{"compound": "Nb5Ta6", "space_group": "C2/m, #12", "method": "r²SCAN+rVV10", "average volume per atom [Å^3/atom]": 17.9}
{"compound": "Cs2HgGeCl6", "space_group": "Fm-3m", "method": "r²SCAN+rVV10", "electric field gradient (EFG) Vzz at cesium nuclei [×10²¹ V/m²]": 0.00, "electric field gradient (EFG) Vzz at mercury nuclei [×10²¹ V/m²]": 0.00, "electric field gradient (EFG) Vzz at germanium nuclei [×10²¹ V/m²]": 0.00, "electric field gradient (EFG) Vzz at chlorine nuclei [×10²¹ V/m²]": 15.1, "EFG asymmetry (Cl)": 0.00, "size of the Cl NMR quadrupolar coupling CQ [MHz]": 29.8}
{"compound": "LaN4Nb2Ni", "space_group": "Cmcm, #63", "method": "r2SCAN", "plasma energy [eV]": 2.14, "rms electron group velocity at EF [×10⁵ m/s]": 4.47, "bulk resistivity × electron mean free path [×10⁻¹⁶ Ω m²]": 50.6, "minimum unscreened plasma frequency [eV]": 0.54, "maximum plasma frequency [eV]": 3.60, "ρλ along the most favorable axis [×10⁻¹⁶ Ω m²]": 18.6}
{"compound": "Bi2O5Sr2", "space_group": "Pnma, #62", "method": "r2SCAN", "relative change in cell parameter a (%) for a relative volume change of 1%": 0.59, "Δb/b (%) per 1% ΔV/V": 0.12, "percentage lattice strain Δc/c at 1% volume dilatation": 0.29}
{"compound": "GdO7SbScY", "space_group": "Imma, #74", "method": "HSE06", "calculated energy band gap [eV]": 4.76}
{"compound": "CaB6O10", "space_group": "P213", "method": "r2SCAN", "magnetic moment per atom [μB per atom]": 0.00}
{"compound": "Al22GdO34", "space_group": "P-1, #2", "method": "r2SCAN", "D_calc [g/cc]": 3.53, "decomposition energy (negative if stable) [meV per atom]": 62, "cohesion energy [eV atom⁻¹]": 6.40}
{"compound": "O8Sr6Ti", "space_group": "Fm-3m, #225", "method": "r²SCAN with HSE06 band edges", "remark": "only lower bounds", "p-type pinning level above the valence band edge [eV]": 1.49, "depth of the n-type pinning level below EC [eV]": 0.26}
{"compound": "Ag2Br6LiRh", "space_group": "R3, #146", "method": "r²SCAN+rVV10", "nearest-neighbour Rh–Br distance [Å]": 2.50, "nearest-neighbour Li–Br distance [Å]": 2.63, "nearest-neighbour Ag–Br distance [Å]": 2.78}
{"compound": "GeMn4Se8", "space_group": "F-43m, #216", "method": "r2SCAN", "local magnetic moment on Mn [Bohr magnetons]": 3.81}
{"compound": "GaInN4Sc2", "space_group": "R-3m, #166", "method": "PBEsol", "bulk modulus K [GPa]": 206}
{"compound": "BeCd3S4(110) slab", "space_group": "I-42m, #121", "system": "outermost layer S, subsurface 2 Cd, from the bulk band edges", "method": "HSE06", "surface electron affinity (EA) [eV]": 3.92}
{"compound": "Ag2Al2GaNiTi3", "space_group": "Amm2, #38", "method": "PBEsol", "lowest zone-center optical phonon frequency (negative if imaginary) [cm-1]": 90.87}
{"compound": "Bi3Ge2Pt4", "space_group": "C2/m, #12", "method": "r2SCAN", "interband part of Im ε(ω) at a photon energy of 0.5 eV": 86, "interband part of Im ε(ω) at a photon energy of 0.75 eV": 57, "interband part of Im ε(ω) at a photon energy of 1 eV": 38, "interband part of Im ε(ω) at a photon energy of 1.25 eV": 37, "interband part of Im ε(ω) at a photon energy of 1.5 eV": 34, "interband part of Im ε(ω) at a photon energy of 2 eV": 26}
{"compound": "Ta3Sb(PO4)6", "space_group": "R3", "system": "at 300 K", "method": "r2SCAN", "median group velocity vg of the heat carriers [km s⁻¹]": 2.5}
{"compound": "BiIn3Te", "space_group": "P21/m, #11", "method": "r²SCAN+rVV10", "bulk modulus K [GPa]": 23}